ThOs2Si2 in I4/mmm | r2SCAN | constant-volume heat capacity (Cv, 50 K) 35.0 J/(mol K) | constant-volume heat capacity (Cv, 100 K) 66.5 J/(mol K) | constant-volume heat capacity (Cv, 200 K) 98.5 J/(mol K) | constant-volume heat capacity (Cv, 298 K) 111.0 J/(mol K) | constant-volume heat capacity (Cv, 600 K) 121.0 J/(mol K) | constant-volume heat capacity (Cv, 1000 K) 123.5 J/(mol K)